With r²SCAN+rVV10, we obtain for C15H15FN2OS [Cc] a bulk over shear modulus of 2.69, a longitudinal sound speed of 3.52 km/s, a transverse sound speed of 1.76 km/s, a mean sound speed of 1.97 km/s, a Debye temperature of 282 K and a minimum lattice thermal conductivity of 0.90 W/(m K). Calculations on FeCo4Ge3 [P4/mmm] with PBEsol yield a net magnetic moment of 0.84 μB per atom. With r²SCAN+U, we obtain for CuCr3O8 (copper chromium oxide) [C2/m] a calculated band gap of 0.48 eV. With r²SCAN+SOC, we obtain for Ca2MnPt3Ge4 (calcium manganese platinum germanide) [P-4m2] a magnetic anisotropy constant of 0.63 MJ/m³, a magnetic anisotropy energy of 0.73 meV per magnetic atom and a spin magnetisation of 0.21 T. With r2SCAN, we obtain for Pd5Se [C2/m] an interband ε2 (3 eV) of 12 and an interband ε2 (5 eV) of 5.6. Calculations on MoGaSi [Fdd2] with r2SCAN yield a formation energy of -0.26 eV per atom. With HSE06, we obtain for a Zn-on-Pt substitution (Zn_Pt) in Hf4PtPd intermetallic [P4/mmm] (1 in 4) a density of states within about 0.4 eV of the Fermi level of 0.510 states/eV per atom. With r²SCAN+U+rVV10, we obtain for Cs3CoBr5 (cesium cobalt bromide) [I4/mcm] a net magnetic moment of 0.33 μB per atom. With r²SCAN+rVV10 with HSE06 band edges, we obtain for a Se-on-I substitution (Se_I) in ReI3 (rhenium iodide) [P2_1/m] (site 2e at 0.46 0.25 0.56, in equilibrium with the phases into which the crystal would decompose) a formation energy with Fermi level at valence band top (charge 0) of 1.78 eV and a formation energy with Fermi level at valence band top (charge -1) of 2.73 eV. With HSE06+SOC, we obtain for holes in InAsS3 [Cmc21] a Seebeck coefficient at 900 K (doping 1e+18 per cm³) of 711 μV/K, a Seebeck coefficient at 900 K (doping 1e+19 per cm³) of 514 μV/K, a Seebeck coefficient at 900 K (doping 1e+20 per cm³) of 317 μV/K and a Seebeck coefficient at 900 K (doping 1e+21 per cm³) of 130 μV/K. With HSE06+SOC, we obtain for n-type carriers in MgS (magnesium sulfide) [R3m] a Seebeck coefficient at 900 K (doping 1e+18 per cm³) of -469 μV/K, a Seebeck coefficient at 900 K (doping 1e+19 per cm³) of -275 μV/K and a Seebeck coefficient at 900 K (doping 1e+20 per cm³) of -107 μV/K. Calculations on Ac3RuO6(BO3) [P63] with r2SCAN yield a formation energy of -2.84 eV per atom. Calculations on Ta6Mo3W2Co [Immm] with PBEsol yield a volume of 16.0 Å³ per atom. Calculations on Nd3FeGaSe7 (neodymium iron gallium selenide) [P6_3] with r2SCAN yield a hole mass (in the ab plane) of 9.9 m_e and a hole mass (along c) of 1.7 m_e. With r2SCAN, we obtain for La5Ga2 intermetallic [Ibam] a field gradient Vzz (Ga) of 0.90 ×10²¹ V/m², a field gradient's asymmetry (Ga) of 0.37, a quadrupole coupling size (Ga) of 3.73 MHz and a highest NQR line (Ga) of 1.91 MHz. Calculations on alpha-Rb2C2O4 with r2SCAN yield an electronic permittivity of 2.33, an ionic permittivity of 3.60, a refractive index of 1.53, a birefringence of 0.040, a reflectance below the gap of 0.043 and an electronic polarisability of 9.80 Å³ per formula unit. With r2SCAN, we obtain for Ba2PdGa7 [P-4m2] a mean Bader basin volume (Ba) of 25.9 Å³, a mean Bader basin volume (Pd) of 23.0 Å³ and a mean Bader basin volume (Ga) of 20.8 Å³. Calculations on Hf2N (hafnium nitride) [Pnnm] with r2SCAN yield an interband ε2 (0.5 eV) of 17, an interband ε2 (0.75 eV) of 22, an interband ε2 (1 eV) of 25, an interband ε2 (1.25 eV) of 22, an interband ε2 (1.5 eV) of 19 and an interband ε2 (2 eV) of 14. Calculations on Y2ScPt2In3 [Amm2] with r2SCAN yield an electrons per atom (filled shells, Y 4d) of 2.1, a band centre from the Fermi level (filled shells, Y 4d) of -2.65 eV, an electrons per atom (filled shells, Sc 3d) of 1.7, a band centre from the Fermi level (filled shells, Sc 3d) of -2.34 eV, an electrons per atom (filled shells, Pt 5d) of 9.0 and a band centre from the Fermi level (filled shells, Pt 5d) of -3.56 eV. Calculations on Ag2Na4I5Cl [C2/m] with MACE-MPA-0 (machine-learned potential) yield a formation energy of -1.10 eV per atom. With r2SCAN, we obtain for CaGeO3 [C2/c] a nearest neighbours (Ge–O) of 1.71 Å and a nearest neighbours (Ca–O) of 2.25 Å. Calculations on P6/mmm NbB2(10-11) on Fm-3m RbH(100) with r²SCAN+rVV10 (remark: this method failed a lab check: work of separation) yield a work of separation of 0.91 J/m². With r2SCAN, we obtain for Hf3Pd12Cu intermetallic [P4/mmm] a volume of 15.4 Å³ per atom. Calculations on ThRu3C (thorium ruthenium carbide) [Pm-3m] with r2SCAN yield an elastic constant (C11) of 408 GPa, an elastic constant (C12) of 149 GPa and an elastic constant (C44) of 100 GPa.